* indium gallium aluminum antimonide In3GaAlSb5 (space group Imm2), (100) face, slab thickness = 6.8 Å: HSE06 surface electron affinity (EA) 4.40 eV
* cesium magnesium chloride Cs2MgCl4 (space group Pnma), (100) face, outermost layer Cs, subsurface a half layer of Cl and Cs, from the bulk band edges: r2SCAN+rVV10 surface electron affinity (EA) 0.50 eV
* PtS2Cl2 (space group C2/m), sheet, 1 layer: HISS surface electron affinity (EA) 6.04 eV
* magnesium mercury telluride Mg2HgTe3 (space group Cc), (010) face, outermost layer MgHgTe2, subsurface Mg2Te2, from the bulk band edges: r2SCAN+rVV10 surface electron affinity (EA) 4.15 eV
* C4Hf2SiZr (space group P3m1), (11-20) face, slab thickness = 5.2 Å: r²SCAN surface electron affinity (EA) 2.94 eV
* Hf3S5Te (space group P31m), sheet, 1 layer: LDA surface electron affinity (EA) 5.22 eV
* potassium telluride (space group Fm-3m), (110) face, outermost layer a half layer of K2Te, subsurface K2Te, from the bulk band edges: r2SCAN+rVV10 surface electron affinity (EA) 1.80 eV
* Na3SbCo2O6 (space group C2/m), (010) surface, 4.5 Å film: HSE06 (remark: doubtful: the result may owe much to the strain of another method's geometry) surface electron affinity (EA) 2.02 eV
* As7In8P (space group F-43m), (100) face, outermost layer a half layer of In, subsurface As3P, from the bulk band edges: HSE06 surface electron affinity (EA) 4.36 eV
* BaP2O6 (space group P212121), (010) surface, ending in O over P and 2 O, from the bulk band edges: HSE06 surface electron affinity (EA) 2.50 eV
* CaLaPS (space group R3m), (11-20) face, outermost layer CaLaPS, subsurface CaLaPS, from the bulk band edges: r2SCAN+rVV10 surface electron affinity (EA) 3.18 eV
* B3S10Tl3 (space group P-1), (011) face, outermost layer Tl, subsurface Tl and TlS2, from the bulk band edges: HSE06 surface electron affinity (EA) 2.72 eV